With r2SCAN shifted to the HSE06 gap, we obtain for K5NaH6 (C2/m) a static index of refraction (electronic only) of 1.60, an electronic contribution to the dielectric constant of 2.54, an index of refraction at 589 nm of 1.64, a Δn(λ → ∞) of 0.002, a Δn at 589 nm of 0.002 and a constringence of 18.